First-principles data

CsCl-type RhMg | PBE | conventional cell volume 31.45 Å³ | number of formula units Z 1 | volume per atom 15.73 Å³
TiGe2O6 [C222] | PBE | conventional cell volume (18 atoms) 329.6 Å³
B2 PdCu | PBE | unit-cell volume (2 atoms) 27.35 Å³
MgIr3B4 [P6_3/m] | r2SCAN | volume of the unit cell (16 atoms) 169.1 Å³ | volume per atom 10.57 Å³
BaZnSnS4 [Fdd2] | r²SCAN+rVV10 | conventional cell volume 5936 Å³ | number of formula units Z 32 | volume per atom 26.50 Å³
HfZr3O8 [C2/m] | r2SCAN | unit cell volume 306.3 Å³ | number of atoms in the cell 24 | volume per atom 12.76 Å³
PbTaTe3 [P6_3/mmc] | PBEsol | conventional cell volume 289.0 Å³ | number of atoms in the cell 10
beta-tin monosulfide | r²SCAN+rVV10 | cell volume V (Z = 4) 190.9 Å³
Fe2Sb2O7 [C2/m] | r2SCAN (remark: not the ground state) | unit-cell volume (22 atoms) 307.8 Å³
Mn2Pd3Ni5 [P4/mmm] | MACE-MPA-0 (machine-learned potential) | unit cell volume (10 atoms) 129.0 Å³
MgZnCd4O6 [C2] | PBE | cell volume 370.7 Å³ | number of formula units Z 2 | volume per atom 15.44 Å³
Cd3PFI2 [Pm] | HSE06 | unit cell volume 232.1 Å³ | number of formula units Z 1 | volume per atom 33.16 Å³
GaAl3PAs3 [Pm] | r2SCAN | unit cell volume 177.9 Å³ | number of atoms in the cell 8
alpha-PbO2-type germanium dioxide [Pbcn] | LDA | cell volume 110.3 Å³ | number of formula units Z 4
Y2MoN4 [I4/mmm] | r2SCAN | volume of the conventional unit cell (14 atoms) 181.7 Å³ | volume per atom 12.98 Å³
BaZn [Pm-3m] | PET-MAD-S 1.6 (machine-learned potential) | conventional cell volume (2 atoms) 67.39 Å³